Task: estimate the r2SCAN+rVV10 result for C₁₆H₁₂I₂ (space group R-3m).
Answer: mean Bader basin volume (C) 9.0 Å³, mean Bader basin volume (H) 6.9 Å³ and mean Bader basin volume (I) 53.0 Å³